First-principles data

formula	symmetry	system	method	remark	result
Sr on a BAs (110) substrate	-	-	r2SCAN	-	interfacial energy σ -2.16 J/m^2
Ta4Ga3Al intermetallic	No. 25	-	PET-OMat-S (machine-learned potential)	-	volume 16.6 Å3/atom
BeCdSe2 (beryllium cadmium selenide)	No. 26	-	PET-OMAD-S (machine-learned potential)	-	minimum optical phonon frequency ω_min at the Γ point (imaginary modes negative) 43.90 cm⁻¹; lattice thermal conductivity (κ_xx + κ_yy + κ_zz)/3 at 300 K 8.832 W m⁻¹ K⁻¹; average lattice thermal conductivity of the isotopically pure crystal at 300 K 9.177 W m⁻¹ K⁻¹
AgCrS2 (silver chromium sulfide)	No. 194	-	r2SCAN	-	E_above_hull 0.0 meV per atom; E_coh 3.81 eV atom⁻¹; D_calc 4.75 g/cm3
Sr2NiMoO6 (strontium nickel molybdenum oxide)	No. 87	-	PBEsol+U	-	centre of the most intense infrared absorption band 602 cm⁻¹; integrated intensity of the strongest infrared absorption band 3517 km/mol; IR intensity summed over all modes 11390 km/mol; largest ω_LO among the polar modes 752 cm⁻¹
C10H13ClN3O3P	P-1	-	r²SCAN+rVV10	-	number of electrons in occupied 2p states per O atom 4.8; VBM-referenced center of mass of the occupied O 2p partial DOS -3.79 eV; number of electrons in occupied 2p states per N atom 3.7; VBM-referenced center of mass of the occupied N 2p partial DOS -4.34 eV; number of electrons in occupied 3p states per Cl atom 5.0; VBM-referenced center of mass of the occupied Cl 3p partial DOS -3.03 eV
Au3NbSe2Te2	No. 35	-	SevenNet-0 (machine-learned potential)	-	ΔH_f -0.35 eV atom⁻¹
AuSnSe4 (gold tin selenide)	No. 12	-	r²SCAN+rVV10	-	free-carrier plasma energy without interband screening 5.12 eV; lowest principal unscreened plasma frequency 1.70 eV; lowest plasmon frequency 17.94 eV; plasmonic quality factor −ε_1/ε_2 at 633 nm 0.14; fraction of incident sunlight absorbed by an opaque specimen 42 %; fraction of daylight transmitted by a 10-nm-thick film 32 %
MgCd3S3Se	No. 1	Cu_Cd (next to 3 S and 1 Se), on 1 of 12 sublattice sites	HSE06	-	substitutional energy 1.66 eV
SrCa2CdBr8 (strontium calcium cadmium bromide)	No. 10	-	HSE06	-	computed band-gap energy 4.45 eV
Sc3Pd2Ag3 intermetallic	No. 189	-	r2SCAN	-	Bader partial charge averaged over Sc sites 1.61 e; Bader partial charge averaged over Pd sites -1.44 e; Bader partial charge averaged over Ag sites -0.65 e
Hg2Ge2P3As	No. 5	-	PBEsol	-	minimum optical phonon frequency ω_min at the Γ point (imaginary modes negative) 34.24 cm⁻¹
In3SbSe6	No. 11	V_Se, 2e position (0.64, 0.25, 0.06), grown under conditions most conducive to this defect	r²SCAN+rVV10 with HSE06 band edges	further charges may be stable; By its imaginary polar vibration the perfect crystal would distort at 0 K, and these numbers are for the undistorted form	defect formation energy with E_F halfway between the VBM and CBM 0.36 eV
F-43m SiC (110) on a P4_2/mnm NiF2 (110) substrate	-	-	r²SCAN+rVV10	-	ideal work of separation (W_sep) 1.60 J/m^2; shortest interatomic distance across the interface 1.65 Å; dipole potential step across the interface -0.35 eV
MgAg3Zn2 intermetallic	No. 65	-	r2SCAN	-	elastic constant C11 151 GPa; elastic constant C12 34.6 GPa; elastic constant C13 82.4 GPa; elastic constant C22 156 GPa; elastic constant C23 90.7 GPa; elastic constant C33 105 GPa
Fm-3m TiC (100) on a Pm-3m Pd3Sn (100) substrate	-	-	r²SCAN+rVV10	-	ideal work of separation (W_sep) 2.66 J/m^2; shortest interatomic distance across the interface 2.11 Å; work function of TiC minus that of Pd3Sn -0.47 eV
Ag2HfS3	Cmce	-	r2SCAN	-	pressure derivative of the band gap -11.4 meV/GPa; computed volume deformation potential of the band gap a_V 0.87 eV; computed direct band gap deformation potential ∂E_g,dir/∂ln V 0.20 eV; bulk modulus B 76.3 GPa
CeOI	No. 129	-	r²SCAN+rVV10	-	ΔH_f -2.99 eV atom⁻¹
LaRhAs (lanthanum rhodium arsenide)	No. 109	-	r2SCAN	without LO-TO splitting	highest optical phonon frequency at Γ 243 cm⁻¹
Fm-3m TiN (100) on a Cmce Ba5Sb4 (100) substrate	-	-	r²SCAN+rVV10	this method failed a lab check: work of separation	ideal work of separation (W_sep) 0.755 J/m^2
Ni3Ga2Si (nickel gallium silicide)	No. 164	-	r2SCAN	-	G-modulus 50 GPa; Young modulus 138 GPa
MnRe2O8 (manganese rhenium oxide)	No. 164	+1% (0001) biaxial strain	HSE06	not the ground state	net spin moment 0.45 μB/atom
YMg6Zr	P-6m2	-	r2SCAN	-	Mg–Zr nearest-neighbor distance 3.15 Å; d_NN(Mg–Mg) 3.16 Å; Y–Mg nearest-neighbor distance 3.20 Å
ZrNiIrAl	F-43m	-	r2SCAN	-	Ni–Al nearest-neighbor distance 2.70 Å; Zr–Ir nearest-neighbor distance 2.70 Å; Zr–Ni nearest-neighbor distance 2.70 Å
Fe3Ge (iron germanide)	No. 221	uniaxially strained by -1% along [111]	HSE06	-	minimum optical phonon frequency ω_min at the Γ point (imaginary modes negative) 194.7 cm⁻¹
ZnInAlO4 (zinc indium aluminum oxide)	No. 63	N_O, Wyckoff position 8g (0.24, 0.51, 0.25)	HSE06	-	E(0/−1) - E_VBM 1.31 eV; E_CBM - E(0/−1) 2.02 eV
K2AgHgAsSe	No. 164	-	r²SCAN+rVV10	-	D_calc 5.41 g/cm3; energy above the lowest-energy combination of other phases 43 meV per atom; E_coh 2.55 eV atom⁻¹; total density of states (TDOS) at E_F 0.02 per eV per atom
P63/mmc Nb2AlC(0001) on Cmcm CrB(111)	-	-	r²SCAN+rVV10	-	ideal work of separation (W_sep) 5.30 J/m^2; shortest interatomic distance across the interface 2.20 Å; work function of Nb2AlC minus that of CrB -0.30 eV
Cs2CdBr4 (cesium cadmium bromide)	No. 14	-	r²SCAN+rVV10	-	E_above_hull 21 meV per atom; E_coh 2.90 eV atom⁻¹; D_calc 4.22 g/cm3
Tl3La2BiSe6 (thallium lanthanum bismuth selenide)	No. 12	-	r²SCAN+rVV10	-	energy separation ΔE to the next valence band 0.87 eV
Sc3SiC	No. 63	-	r2SCAN	-	Bader partial charge averaged over Sc sites 1.48 e; Bader partial charge averaged over Si sites -2.12 e; Bader partial charge averaged over C sites -2.33 e
Ba5B3N6	No. 229	-	r²SCAN+rVV10	-	maximum local magnetic moment 0.04 μB; magnetic polarization J 0.03 T; abs((N_↑ − N_↓)/(N_↑ + N_↓)) at E_F 37 %